Computed values

## Fe2TiSi in Fm-3m
r2SCAN results
Fröhlich coupling constant αh: 0.22
Fröhlich coupling constant αe: 0.42

## Ag2 Mg1 S4 Sn1 in No. 82
r2SCAN results
Fröhlich coupling constant αh: 1.0
Fröhlich coupling constant αe: 0.49

## low-barium disilicate
r2SCAN results
Fröhlich coupling constant αh: 9.7
Fröhlich coupling constant αe: 3.2

## silicon triboride in No. 74
r2SCAN results
Fröhlich coupling constant αh: 0.18
Fröhlich coupling constant αe: 0.16

## Al1 Li1 P2 S6 in No. 15
r2SCAN results
Fröhlich coupling constant αh: 1.8
Fröhlich coupling constant αe: 1.4

## Al2 Cu3 Ga1 Se6 in No. 5
r2SCAN results
Fröhlich coupling constant αh: 0.42
Fröhlich coupling constant αe: 0.20

## barium zinc tungstate in No. 225
r2SCAN results
Fröhlich coupling constant αh: 3.0
Fröhlich coupling constant αe: 3.6